DFT results

| formula | symmetry | method | net μ_spin (SOC) [μB per formula unit] |
|---|---|---|---|
| Ni2SbSc6 | Immm | r²SCAN | 0.78 |
| AuCa6Sr2 | Fm-3m | r²SCAN | 0.97 |
| Al2PtRhTi2 | P-6m2 | r²SCAN | 0.27 |
| La5OSn3 | I4/mcm | r²SCAN | 0.79 |
| AuLa4Zn | Pnma | r²SCAN | 0.49 |
| AuBa3 | P4/mmm | r²SCAN | 0.25 |
| NbNi5Pt2 | Pbam | r²SCAN | 1.89 |
| F8K2Ta | P-1 | r²SCAN | 1.00 |
| NaO12Pu3Rb4 | C2/m | r2SCAN+U | 2.74 |
| F8KPbRb2 | P2/m | r²SCAN | 1.00 |
| I6InTi2 | C2 | r2SCAN+U+rVV10 | 3.01 |